Calculated properties

crystal	symmetry	case	functional	result	lab value
AuSnGeAs	R3m, rhombohedral	-	r²SCAN+rVV10	Au 5d orbital occupancy per atom 9.6; gold 5d band centre (filled states only, Fermi level at zero) -5.16 eV; Sn 5s orbital occupancy per atom 1.7; tin 5s band centre (filled states only, Fermi level at zero) -7.27 eV; Sn 5p orbital occupancy per atom 2.4; tin 5p band centre (filled states only, Fermi level at zero) -3.60 eV	-
(100)-oriented Sc6Ni5 surface	Immm, orthorhombic	Sc6Ni5-terminated, with Sc6Ni5 beneath	DFT (r2SCAN)	surface energy per unit area 1.42 J/m^2	-
CaMgSnCl6	P-31c, trigonal	-	r²SCAN+rVV10	hole effective mass in the ab plane 0.97 m_e; mh* along c 0.70 m_e	-
TiCo3Al2	Cmmm, orthorhombic	-	DFT (r2SCAN)	Ti 3d partial density of states at the Fermi level per eV per Ti atom 0.32; Co 3d partial density of states at the Fermi level per eV per Co atom 0.26; Al 3p partial density of states at the Fermi level per eV per Al atom 0.14	-
Ac2HgOsO8	C2/m, monoclinic	-	hybrid DFT (HSE06)	computed band gap 1.98 eV	-
alpha-PbO	P4/nmm	-	SCAN	computed widest gap in the density of states around EF 1.351 eV; computed HOMO-LUMO gap 1.351 eV	band gap 1.9 eV (tetragonal, indirect)
K2ZnTiSe4	I-4, tetragonal	-	r²SCAN+rVV10	ΔEf -1.22 eV/atom	-
K2Zn3RuF12	R-3m, rhombohedral	-	DFT (r2SCAN)	effective valence band density of states (300 K) 1.8e+21 cm⁻³; VB1–VB2 splitting in the spin channel of the VBM 0.47 eV; absolute VBM↑–VBM↓ separation 0.55 eV	-
Li7AsN4	P4_2/nmc, tetragonal	-	DFT (r2SCAN)	dNN(As–N) 1.83 Å; dNN(Li–N) 2.05 Å	-
Sr2Zn3Ge	Fmmm	-	DFT (r2SCAN)	colour parameter L* 81; a* (CIELAB colour) -2; CIELAB b* 26; C* (CIELAB color) 26	-
(100)-oriented SrRhGe3 surface	I4mm, tetragonal	4.4 Å thick layer	DFT (r2SCAN)	mean NN distance 2.606 Å; film thickness (nucleus to nucleus) 2.630 Å; smallest interatomic separation 2.436 Å	-
ordered GaMo0.5W0.5O4F	P-4m2, tetragonal	+1.6% strain applied along the [100] axis	DSH	computed band gap 6.65 eV	-